Hf24Ge7SiO64 (space group P-42m, No. 111)
functional: DFT (r2SCAN)
enthalpy of formation: -3.3 eV atom⁻¹

Ra2GaGeN (space group P2_1/m, No. 11)
functional: r2SCAN+rVV10
energy above the convex hull: 0.0 meV per atom
cohesive energy E_c: 3.69 eV atom⁻¹
D_calc: 7.08 g cm⁻³
formation enthalpy with spin-orbit coupling: -0.646 eV atom⁻¹

Cs3Bi(PO4)2 (space group P-3m1)
functional: DFT (r2SCAN)
remark: has imaginary modes
min. phonon freq. (imag. as negative): -33 cm-1
highest phonon frequency ω_max: 1116 cm-1
maximum longitudinal phonon frequency at the Gamma point: 1116 cm-1

La3Pt8Ge (space group R3m, No. 160)
functional: DFT (r2SCAN)
average imaginary part of the interband relative permittivity (800–2500 nm): 37

Ca2MnCrF10 (space group P-1, No. 2), at 6 GPa
functional: DFT (r2SCAN)
cell volume per atom: 12 Å^3/atom

SrGa4Sn2 (space group C2/c, No. 15)
functional: DFT (r2SCAN)
NN Ga–Ga separation: 2.64 angstrom
first-neighbor distance r(Ga–Sn): 2.70 angstrom
first-neighbor distance r(Sr–Ga): 3.11 angstrom

Mo2SiSe2S4 (space group P2_1/m, No. 11)
functional: r2SCAN+rVV10
bulk modulus K: 50 GPa

Ca2Ir3ZnSi4 (space group P-4m2, No. 115)
functional: DFT (r2SCAN)
lightness (L*): 82
CIELAB a* (+ red, − green): 4
CIELAB b*: 18
CIELAB chroma: 18

BiInTe3 (space group P2_1/m, No. 11), free carriers (electrons)
functional: r2SCAN with spin–orbit coupling
remark: The undoped crystal's own electrons and holes change the coefficient by 10 μV/K or more up to 10¹⁸ per cm³ at 300 K, up to 10¹⁹ at 600 K and up to 10²⁰ at 900 K, and the second set's often at heavier doping and lower temperature too. Those values hang on the gap, and on giving electrons and holes the same relaxation time. r2SCAN usually makes a gap too narrow. HSE06 gives these bands a gap of 0.24 eV
Seebeck coefficient at room temperature and a carrier concentration of 1e+18 cm⁻³: -164 μV K⁻¹
Seebeck coefficient at room temperature and a carrier concentration of 1e+19 cm⁻³: -196 μV K⁻¹
Seebeck coefficient at room temperature and a carrier concentration of 1e+20 cm⁻³: -62 μV K⁻¹

C14H10N2O6V (space group P-1, No. 2)
functional: r2SCAN+rVV10
C 2p PDOS per atom integrated over occupied states: 2.5
barycentre of the filled part of the C 2p band referenced to the valence band edge E_v: -5.72 eV
O 2p PDOS per atom integrated over occupied states: 4.7
barycentre of the filled part of the O 2p band referenced to the valence band edge E_v: -4.56 eV

C12H32Cl2CuN4O8 (space group P-1, No. 2)
functional: hybrid DFT (HSE06)
highest Cu on-site moment magnitude within atom-centered spheres: 0.65 Bohr magnetons

Ni6Si2P (space group P-62m, No. 189)
functional: DFT (r2SCAN)
product of resistivity and electron mean free path along the least favourable axis: 23.8 ×10⁻¹⁶ Ω m²

P6_3/mmc BaAgSb(0001) with a Pm-3m TmAu(111) overlayer
functional: r2SCAN+rVV10
shortest film–substrate distance: 3.13 angstrom
interface dipole: 1.45 eV

AlVO3 (space group Pnma, No. 62)
functional: r2SCAN+U
shear modulus: 133 GPa
Young's modulus of elasticity: 338 GPa
Poisson's ratio ν: 0.27
D_calc: 4.71 g cm⁻³
K: 240 GPa
universal elastic anisotropy index: 0.11

Cs2AlPu3O12 (space group C2/m)
functional: r2SCAN+U
modulus of the aluminum nuclear quadrupole coupling e²Qq/h: 5.03 MHz
highest pure quadrupole resonance frequency of aluminum: 1.51 MHz

NbMoPt6 (space group Pmm2)
functional: DFT (r2SCAN)
wavelength of the reflectance dip: 660 nm
reflectance at the dip minimum: 59 %

PZO (space group R-3c, No. 167), +3% shear strain between [1-100] and [0001]
functional: SevenNet-0+D3(BJ) (machine-learned potential)
strain energy E_s: 0.072 meV per atom
σ_shear: 1.010 GPa

Y6BiTe7I7 (space group R32, No. 155)
functional: r2SCAN+D4
barrier height for layer gliding: 0.15 meV/Å^2
sliding energy barrier (higher value if there are two interlayer gaps): 0.80 meV/Å^2

MnAl2Si (space group P63/mmc)
functional: DFT (r2SCAN)
ε″ (interband, 0.5 eV): 39
ε″ (interband, 0.75 eV): 26
ε″ (interband, 1 eV): 20
ε″ (interband, 1.25 eV): 14
ε″ (interband, 1.5 eV): 10
ε″ (interband, 2 eV): 8.9

MnAuGa (space group Immm, No. 71)
functional: DFT (r2SCAN)
first-neighbor distance r(Au–Ga): 2.53 angstrom
NN Mn–Mn separation: 2.85 angstrom

MgGaSn (space group P-1, No. 2)
functional: DFT (r2SCAN)
spectral width of the indefinite-permittivity range: 0.00 eV
average imaginary part of the interband relative permittivity (800–2500 nm): 62

AgAlP2Se6 (space group C2, No. 5)
functional: r2SCAN+rVV10
energy above the convex hull: 0.0 meV per atom
cohesive energy E_c: 3.40 eV atom⁻¹
D_calc: 4.73 g cm⁻³

Ta3NbC (space group C2/m, No. 12)
functional: DFT (r2SCAN)
cell volume per atom: 16 Å^3/atom

B1 yttrium nitride, +2.4% shear strain between [001] and [110]
functional: rVV10
lowest zone-center optical phonon frequency (negative if imaginary): 179.4 cm-1

La5Si2Sb (space group I4/mcm)
functional: DFT (r2SCAN)
DOS at the Fermi level: 0.66 per eV per atom

P42/mnm ZnF2(100) on Fd-3m Ge(110)
functional: r2SCAN+rVV10 with HSE06 band edges
VBM of ZnF2 relative to Ge: -4.97 eV
CBM of ZnF2 relative to Ge: 0.514 eV

SnW3S7Te (space group P3m1, No. 156)
functional: DFT (LDA)
remark: doubtful: the gap is so narrow that the bands may be crossed or inverted
calculated lowest direct bandgap: 0.589 eV

a-Al25Hf12.5O62.5, Co substituting for Al (Co_Al), mean over sites
functional: hybrid DFT (HSE06)
remark: this method failed its lab check; a learned potential made the glass
(+1/0) level relative to the valence band maximum: 0.59 eV
(+1/0) level's depth below the conduction band minimum: 5.14 eV
(0/−1) level relative to the valence band maximum: 2.38 eV
(0/−1) level's depth below the conduction band minimum: 3.35 eV
(−1/−2) level relative to the valence band maximum: 5.34 eV
(−1/−2) level's depth below the conduction band minimum: 0.39 eV

Hf(P2S6)2 (space group I41/a)
functional: hybrid DFT (HSE06)
ε_inf: 5.09
n: 2.26
birefringence: 0.344
below-gap reflectance: 0.149
electronic polarizability: 55.4 Å³ per formula unit

Ba2Ga2SiO7 (space group P2_1, No. 4), (001) surface plane, terminated by BaO over GaO, from the bulk band edges
functional: DFT (r2SCAN)
surface electron affinity: 1.6 eV

P6_3mc GaN(0001)A with a Fm-3m YH2(111) overlayer
functional: r2SCAN+rVV10
remark: this method failed a lab check: work of separation
work of separation: 2.70 J/m^2

RhAu4Zn5 (space group P4/mmm, No. 123)
functional: DFT (r2SCAN)
Rh 4d projected DOS at the Fermi level (states/eV per Rh atom): 0.42
Au 5d projected DOS at the Fermi level (states/eV per Au atom): 0.059
Zn 3d projected DOS at the Fermi level (states/eV per Zn atom): 0.007